Compound  Symmetry  Theory  Bulk elastic modulus [GPa]
HfNb<sub>5</sub>  C2/m, monoclinic  DFT (PBEsol)  165
Zr<sub>3</sub>GaC  Pm-3m, cubic  r2SCAN meta-GGA  143
V<sub>14</sub>MoRu  P4/mmm, tetragonal  r2SCAN meta-GGA  192
NpSe<sub>2</sub>Br<sub>2</sub>  C2/m, monoclinic  r2SCAN+rVV10  17
ZnP<sub>4</sub>  P2<sub>1</sub>/c, monoclinic  r2SCAN meta-GGA  67
CsRbSiH6  F-43m  DFT-LDA  23
Ni<sub>2</sub>SnTe<sub>3</sub>  P-3m1, trigonal  r2SCAN+rVV10  53
Ba<sub>2</sub>Zn<sub>5</sub>Mn<sub>2</sub>As<sub>2</sub>Te<sub>4</sub>Se<sub>2</sub>  P-4m2, tetragonal  r2SCAN+rVV10  52
SrCaSb4  Pm  r2SCAN+rVV10  35
Ba<sub>2</sub>AgP<sub>2</sub>  C2/m, monoclinic  r2SCAN+rVV10  52
Cu<sub>2</sub>HfTe<sub>3</sub>  C2/m, monoclinic  r2SCAN meta-GGA  46
CaNi5In  R-3m  r2SCAN meta-GGA  128